r2SCAN meta-GGA predicts that monoclinic MnRhPdIn (P2₁/m, #11) has a calculated density of 10.03 g cm⁻³, an energy above the convex hull of competing phases of -7 meV per atom, a cohesive energy per atom of 4.35 eV atom⁻¹ and a DOS at the Fermi level of 0.22 per eV per atom.

HSE06 hybrid DFT predicts that monoclinic Cs₄Cd₂Se₃S (Cm, #8) has a calculated density of 4.436 g cm⁻³, a mean nearest-neighbour (NN) spacing of 3.039 angstrom, a lattice parameter a of 16.15 angstrom, a cell length b of 6.975 angstrom, a cell parameter along the c axis of 7.650 angstrom and a conventional unit cell angle β of 117.0 deg.

HSE06 hybrid DFT gives cubic Sr₂MnTeO₆ (Fm3̄m, #225) (remark: not the ground state) a calculated density of 5.788 g cm⁻³, a mean nearest-neighbour (NN) spacing of 2.117 angstrom, a lattice parameter a of 8.045 angstrom and a mean Sr–neighbor distance (12 nearest neighbors) of 2.846 angstrom.

r2SCAN meta-GGA predicts that trigonal InScAl₆N₈ (P3m1, #156) has a calculated density of 3.917 g cm⁻³, a mean nearest-neighbour (NN) spacing of 1.920 angstrom, a lattice parameter a of 3.199 angstrom, a cell parameter along the c axis of 20.74 angstrom and a mean distance between the scandium site and the 4 closest atoms of 2.045 angstrom.

r2SCAN meta-GGA predicts that WAlB (Cmcm) has a calculated density of 10.65 g cm⁻³, an energy above the convex hull of competing phases of -19 meV per atom, a cohesive energy per atom of 6.24 eV atom⁻¹ and a DOS at the Fermi level of 0.19 per eV per atom.

r²SCAN+rVV10 gives amorphous Ge₀.₁₁As₀.₁₄Te₀.₂₇Se₀.₄₈ (remark: a learned potential made the glass) a mass density (ρ) of 4.69 g cm⁻³.

r2SCAN meta-GGA gives PaP2 (P4/nmm) a calculated density of 8.29 g cm⁻³, an energy above the convex hull of competing phases of 6 meV per atom, a cohesive energy per atom of 5.54 eV atom⁻¹ and a DOS at the Fermi level of 0.54 per eV per atom.

r2SCAN meta-GGA gives monoclinic BaAg(SO₄)₂ (C2/m, #12) a calculated density of 4.01 g cm⁻³, an energy above the convex hull of competing phases of 41 meV per atom and a cohesive energy per atom of 4.46 eV atom⁻¹.